DFT results

We ran r2SCAN on tungsten nitride (WN2) in P6422, #181 and found that its energy above the convex hull is 173 meV per atom, its E_coh is 6.15 eV/atom, its calculated density is 5.65 g/cm^3 and its formation energy with SOC is -0.277 eV/atom. In the lab, WN2 (hexagonal) shows a density of 7.7 g/cm³. We ran r2SCAN on the Au-In-Sn compound Au3InSn in Pmmn, #59 and found that its NN Au–Au separation is 2.79 Å, its distance between the nearest gold and indium atoms is 2.79 Å and its distance between the nearest gold and tin atoms is 2.83 Å. When magnesium oxide (MgO) in Fm-3m, #225 is calculated with HSE06, the electronic contribution to the dielectric constant is 2.97, the n is 1.72, the optical birefringence is 0.000, the sub-bandgap reflectance is 0.071 and the optical polarizability is 1.76 Å³ per formula unit. When it is measured, the electronic permittivity is 3 (from n squared) and the refractive index is 1.735 (periclase, at 589 nm). We ran r2SCAN on MnIr3 in Cmmm and found that its magnetization M is 0.00 μB/atom. We ran HISS on francium rubidium antimonide (FrRbSb3) in Fmmm, #69 and found that its calculated width of the largest electronic gap close to E_F is 0.520 eV and its calculated ε(lowest unoccupied) − ε(highest occupied) is 0.520 eV. We ran r2SCAN on ordered Pt3In0.75Al0.25 in P4/mmm, #123 and found that its volume per atom is 15.8 A^3/atom. When electrons in lithium strontium rhenium oxide (LiSr2ReO6) in I4/m, #87 is calculated with HSE06 + spin-orbit coupling, the Seebeck coefficient S at T = 900 K and doping concentration 1e+18 cm⁻³ is -762 μV K⁻¹, the Seebeck coefficient S at T = 900 K and doping concentration 1e+19 cm⁻³ is -564 μV K⁻¹, the Seebeck coefficient S at T = 900 K and doping concentration 1e+20 cm⁻³ is -367 μV K⁻¹ and the Seebeck coefficient S at T = 900 K and doping concentration 1e+21 cm⁻³ is -179 μV K⁻¹. We ran r2SCAN on the Ti-V-Bi compound Ti4VBi2 in I4/mcm, #140 and found that its average QTAIM charge of Ti is 0.97 e, its average QTAIM charge of V is -1.44 e and its average QTAIM charge of Bi is -1.21 e. We ran r2SCAN+U+rVV10 on potassium silver manganese bromide (K3AgMn2Br9) in P-3m1, #164 and found that its Br 4p electron count per atom (filled states) is 5.6 and its bromine 4p band centre (filled states only, Fermi level at zero) is -2.30 eV. We ran r2SCAN+rVV10 on Ge1 S1 Se3 Zr1 in Cmc21, #36 (at 600 K) and found that its median free path of the heat carriers is 23 nm, its median heat-carrier speed is 2.1 km s⁻¹ and its median τ of heat-carrying phonons is 10 ps. When BaZnInSn2 in I-4m2 is calculated with r2SCAN, the absorption cross section per unit volume of a small sphere in water from 400 to 700 nm is 13 μm²/μm³ and the absorption cross section per unit volume of a small sphere in water from 700 to 1350 nm is 4.0 μm²/μm³. When niobium boride (Nb2B3) in Imm2, #44 (on the lattice of W2B3) is calculated with PBEsol+DMFT, the maximum long-time d-shell magnetic moment in the paramagnetic phase is 0.104 μ_B, the highest instantaneous on-site magnetic moment of the d electrons is 1.683 μ_B and the mass enhancement factor is 1.060. When PbSnTe2 in R-3m is calculated with r2SCAN, the calculated density is 7.17 g/cm^3, the decomposition energy ΔE_d (compound minus competing phases) is 6 meV per atom and the E_coh is 3.03 eV/atom. When the Sr-Mg-Au-Ga compound Sr2MgAu4Ga3 in P-4m2, #115 is calculated with r2SCAN, the density of states at the Fermi level with spin-orbit coupling is 0.49 per eV per atom. When the (1 0 0) face of L12 TiPt3 in Pm-3m, #221 (top layer TiPt, then 2 Pt and, on the other side, top layer 2 Pt, then TiPt) is calculated with r2SCAN, the mean surface energy γ is 2.34 J m-2 and the average isotropic surface stress (positive = tensile) is 3.2 N/m. We ran r2SCAN+rVV10 on As1 Bi2 S2 in C2/m, #12 and found that its energy above the convex hull is 15 meV per atom, its E_coh is 3.16 eV/atom, its calculated density is 7.19 g/cm^3 and its formation energy with SOC is -0.213 eV/atom.